We ran DFT (r2SCAN) on TaIrGe [Pnma] and found that its unit-cell volume (Z = 4) is 185.8 Å³.

When Nb2RhAl3 [P63/mmc] is calculated with DFT (PBEsol), the unit-cell volume is 182.5 Å³ and the number of atoms in the cell is 12.

When LaY3Sn4 [Cm] is calculated with MACE-MPA-0 (machine-learned potential), the cell volume V (16 atoms) is 462.0 Å³.

We ran MACE-MPA-0 (machine-learned potential) on Ti2TaNb3Mo10 [Pmmm] and found that its unit cell volume is 262.2 Å³ and its number of formula units Z is 1.